Computed values

| formula | symmetry | theory | remark | bulk modulus divided by modulus of rigidity | longitudinal speed of sound [km/s] | shear sound velocity [km/s] | Debye sound velocity vD [km/s] | Debye temperature TD [K] | κph,min [W/mK] |
|---|---|---|---|---|---|---|---|---|---|
| Ba₂AgZn₃Sn₄ | P-4m2, tetragonal | r2SCAN | metallic, and in good metals electrons carry most of the heat | 2.09 | 3.52 | 1.90 | 2.13 | 214 | 0.47 |
| BaPdMoO₆ | P312, trigonal | r2SCAN | - | 2.69 | 5.17 | 2.58 | 2.89 | 348 | 0.94 |
| Mn₂Pd₃ | I4/mmm, tetragonal | r2SCAN | metallic, and in good metals electrons carry most of the heat | 2.34 | 4.90 | 2.56 | 2.86 | 347 | 0.93 |
| Cr8O21 | P-1 | r2SCAN+U | - | 1.74 | 4.12 | 2.35 | 2.61 | 322 | 0.84 |
| La2PtO4 | I4/mmm | r2SCAN | - | 2.19 | 5.19 | 2.76 | 3.09 | 373 | 0.98 |
| Ti₃NbZn₈ | P3m1, trigonal | r2SCAN | metallic, and in good metals electrons carry most of the heat | 1.58 | 5.72 | 3.35 | 3.71 | 451 | 1.1 |
| Y₃CoAl₃ | C2/m, monoclinic | r2SCAN | metallic, and in good metals electrons carry most of the heat | 1.81 | 5.23 | 2.95 | 3.28 | 348 | 0.78 |
| Sc8Ge3Te4Se | R-3m | r2SCAN | metallic, and in good metals electrons carry most of the heat | 1.52 | 5.14 | 3.04 | 3.37 | 352 | 0.77 |
| IrCl₄F₆ | P2₁/c, monoclinic | r2SCAN+rVV10 | - | 2.31 | 2.31 | 1.21 | 1.35 | 153 | 0.38 |
| TlAcS2 | R-3m | r2SCAN+rVV10 | - | 2.05 | 3.27 | 1.78 | 1.98 | 188 | 0.39 |
| Ba₃(BO₃)₂ | C2/m, monoclinic | r2SCAN | - | 2.24 | 4.39 | 2.32 | 2.59 | 308 | 0.80 |
| Sc3RuGa3Sn2 | P-62m | r2SCAN | metallic, and in good metals electrons carry most of the heat | 1.82 | 4.78 | 2.69 | 3.00 | 331 | 0.78 |
| Sr2InSn2 | C2/m | r2SCAN | metallic, and in good metals electrons carry most of the heat | 2.17 | 3.32 | 1.77 | 1.98 | 185 | 0.38 |
| MnGaAl₂ | I4/mmm, tetragonal | r2SCAN | metallic, and in good metals electrons carry most of the heat | 1.59 | 5.60 | 3.27 | 3.63 | 442 | 1.1 |
| BiGaO₃ | Pcca, orthorhombic | r2SCAN | - | 2.14 | 4.42 | 2.37 | 2.65 | 327 | 0.88 |
| HfAuZn₂ | Cmcm, orthorhombic | r2SCAN | metallic, and in good metals electrons carry most of the heat | 2.56 | 4.07 | 2.06 | 2.31 | 270 | 0.70 |